Simulation summary

DFT (r2SCAN) run on bcc sodium finished: cell volume (2 atoms) = 75.42 Å³, volume per atom = 37.71 Å³
DFT (r2SCAN) run on ordered SnS0.4Se0.6 in No. 166 finished: cell volume (hexagonal axes, 30 atoms) = 779.0 Å³, volume per atom = 25.97 Å³
DFT (r2SCAN) run on Pr3Re2O9 in No. 2 finished: conventional cell volume (Z = 2) = 381.6 Å³, volume per atom = 13.63 Å³
DFT (r2SCAN) run on ZrWN in No. 156 finished: conventional cell volume (Z = 1) = 41.83 Å³, volume per atom = 13.94 Å³
DFT (r2SCAN) run on NaLi4Sc6Cr3O6(CO3)10 in P-1 finished: unit cell volume = 616.8 Å³, number of atoms in the cell = 60
optB86b-vdW run on W2Ni in I4/mcm finished: cell volume (12 atoms) = 168.1 Å³
DFT-PBEsol run on MnFe2Ga in No. 225 (remark: not the ground state) finished: unit cell volume (16 atoms) = 176.8 Å³, volume per atom = 11.05 Å³
PET-OMAD-S (machine-learned potential) run on Ta2Nb3C5 in R-3m finished: volume of the unit cell (hexagonal axes) = 330.0 Å³, number of formula units Z = 3
vdW-DF3-opt2 run on La2SbCl2 in No. 164 finished: unit cell volume (Z = 1) = 148.8 Å³
AM05 run on In2AsP in Cm finished: volume of the conventional unit cell (16 atoms) = 437.8 Å³, volume per atom = 27.36 Å³
DFT (r2SCAN) run on Ga3AlP2N2 in No. 35 finished: cell volume = 244.8 Å³, number of formula units Z = 2
BEEF-vdW run on Zr6ScGa2P3 in No. 12 finished: unit cell volume = 491.8 Å³, number of atoms in the cell = 24
r2SCAN+SOC run on MgZrRh in No. 129 finished: cell volume (Z = 2) = 109.2 Å³
r2SCAN+rVV10 run on SbO2F in No. 87 finished: unit-cell volume = 451.8 Å³, number of formula units Z = 8
DFT (r2SCAN) run on Ni16Ge15Bi in No. 6 finished: cell volume V = 438.7 Å³, number of atoms in the cell = 32
DFT (r2SCAN) run on CaCuZnSi2 in No. 119 finished: conventional cell volume = 167.9 Å³, number of formula units Z = 2
DFT-PBE run on KZn4P3 in R-3m finished: cell volume V (hexagonal axes) = 491.5 Å³, number of atoms in the cell = 24
SevenNet-l3i5 (machine-learned potential) run on SnGe2O6 in No. 5 finished: unit cell volume (18 atoms) = 280.1 Å³
DFT (r2SCAN) run on Ca3GeO5 in No. 140 finished: volume of the unit cell (36 atoms) = 461.8 Å³, volume per atom = 12.83 Å³
DFT-PBEsol run on Na6AsBi in No. 187 finished: conventional cell volume = 220.7 Å³, number of atoms in the cell = 8
DFT (r2SCAN) run on TiV4WB2 in Amm2 finished: unit cell volume = 191.2 Å³, number of atoms in the cell = 16, volume per atom = 11.95 Å³
vdW-DF-cx run on Co2GaAl in P4/mmm finished: unit cell volume (4 atoms) = 45.61 Å³
DFT-PBEsol run on LaIn2HgSi in No. 107 finished: volume of the unit cell (Z = 2) = 240.3 Å³
PET-OMAD-S+D3(BJ) (machine-learned potential) run on MoSSe in No. 8 finished: cell volume V (24 atoms) = 419.9 Å³, volume per atom = 17.49 Å³